First-principles data

compound & space group & functional & result \\
\hline
Hg2SeTe & Fdd2 & r2SCAN & cell volume V 1041 Å³; number of atoms in the cell 32 \\
AgSr$_{2}$O$_{2}$Br & R-3m & SevenNet-l3i5+D3(BJ) (machine-learned potential) & cell volume V (hexagonal axes, Z = 3) 414.6 Å³; volume per atom 23.03 Å³ \\
Al$_{3}$BP$_{3}$Sb & Amm2 & PET-OMat-S (machine-learned potential) & cell volume V (Z = 2) 325.6 Å³ \\
Sc$_{2}$AsTe & R-3m & r2SCAN & cell volume V (hexagonal axes) 823.3 Å³; number of atoms in the cell 36 \\
ZrTiRuN3 & P312 & r2SCAN & cell volume V (12 atoms) 126.4 Å³ \\
GaAl2NAs2 & Cm & r2SCAN & cell volume V 225.1 Å³; number of atoms in the cell 12 \\
Y-Zn-Al compound YZnAl & P6$_{3}$/mmc & r2SCAN & cell volume V 124.0 Å³; number of atoms in the cell 6 \\
barium protactinium oxide BaPa$_{2}$O$_{6}$ & P6$_{3}$/mcm & r2SCAN & cell volume V (18 atoms) 340.2 Å³; volume per atom 18.90 Å³ \\